DFT results

Within DFT-r2SCAN, C<sub>14</sub>H<sub>10</sub>N<sub>8</sub>S<sub>2</sub> (space group P-1) is found to have a band gap E<sub>g</sub> neglecting spin-orbit coupling (r2SCAN) of 3.04 eV. Pb<sub>4</sub>ZnS<sub>3</sub>Se<sub>2</sub> (space group I4mm) was studied in MACE-MPA-0 (machine-learned potential), where its min. optical phonon freq. at Γ (imag. as negative) equals -111.8 cm^-1. Ni8GeSi7 (space group P-1) (at 600 K) was studied in DFT-r2SCAN (remark: metallic, and in good metals electrons carry most of the heat; the lattice part leaves out scattering by electrons, so may be too high), where its κ<sub>L</sub>,a equals 3.9 W m-1 K-1, its lattice contribution to the b-axis thermal conductivity equals 3.8 W m-1 K-1 and its c-axis lattice thermal conductivity equals 3.8 W m-1 K-1. Within DFT-r2SCAN, ScTiO (space group P4/nmm) is found to have a plasma frequency of 2.21 eV, a √⟨v_F²⟩ of 1.99 ×10⁵ m/s, a ρλ of 23.1 ×10⁻¹⁶ Ω m², a minimum plasma frequency of 1.74 eV, a Drude plasma energy (maximum over directions) of 2.93 eV and a resistivity × MFP along the best axis of 14.5 ×10⁻¹⁶ Ω m². Within DFT-r2SCAN, Pt<sub>6</sub>AuB<sub>3</sub> (platinum gold boride) (space group P1) is found to have a calculated band gap of 0.00 eV. Li2Cu2HfTe4 (space group C2/m) was studied in r2SCAN+rVV10, where its reflectance (λ = 450 nm) equals 29 %, its reflectance (λ = 550 nm) equals 37 %, its reflectance (λ = 633 nm) equals 40 % and its reflectance (λ = 650 nm) equals 41 %. Within DFT-r2SCAN, TlPr(SO<sub>4</sub>)<sub>2</sub> (space group R-3) (remark: 4f levels left out) is found to have an E_above_hull of 22 meV/atom, a D<sub>calc</sub> of 4.71 g/cm^3 and a heat of formation with spin-orbit effects included of -1.994 eV per atom. Experiment gives unstrained ZnO (wurtzite, P63mc) an electron mobility of 200 cm²/(V s) (bulk). ZnO (space group F-43m) (+0.8% biaxial strain in the (110) plane) was studied in PBEsol on HSE06 bands with spin–orbit coupling, where its isotropic average of the electron mobility at T = 300 K equals 410.0 cm²/Vs, its average electron mobility μ<sub>e</sub> parallel to the strain plane at 300 K equals 415.0 cm²/Vs and its μ<sub>e</sub>,⊥(300 K) along the strain-plane normal equals 399.8 cm²/Vs.